Computed values

compound & space group & method & result \\
\hline
ZrRhP & F-43m & DFT-r2SCAN & unit cell volume 211.7 Å³; number of atoms in the cell 12 \\
Li2HCl & P4/mbm & DFT-PBE & volume of the unit cell 111.8 Å³; number of atoms in the cell 8 \\
trigonal PbAlGeH & P3m1 & revPBE & conventional cell volume (4 atoms) 80.95 Å³ \\
tetragonal K2CdSnS4 & I-42m & DFT-HSE06 & unit cell volume 420.0 Å³; number of formula units Z 2; volume per atom 26.25 Å³ \\
CdZn3Ni4Pd2Pt2O16 & C2 & r2SCAN+U & unit cell volume 624.4 Å³; number of formula units Z 2 \\
rhombohedral K2GeTeO6 & R3 & r2SCAN+rVV10 & unit-cell volume (hexagonal axes, 30 atoms) 421.2 Å³ \\
hexagonal HfS (hafnium monosulfide) & P63/mmc & SOGGA11 & unit-cell volume 68.67 Å³; number of atoms in the cell 4 \\
CaMg3Se4 & Cm & DFT (LDA) & conventional cell volume 444.4 Å³; number of atoms in the cell 16 \\
rhombohedral SrPd4O8 & R-3m & DFT-PBEsol & cell volume V (hexagonal axes, Z = 3) 578.3 Å³; volume per atom 14.83 Å³ \\
ZrAl & P4/mmm & DFT (LDA) & unit cell volume (2 atoms) 36.57 Å³ \\
trigonal MgCd3Hg2Te6 & P3m1 & DFT-r2SCAN & cell volume V 421.6 Å³; number of atoms in the cell 12 \\
cubic FeNi & Pm-3m & EAM (force field) & unit cell volume (Z = 1) 21.66 Å³; volume per atom 10.83 Å³ \\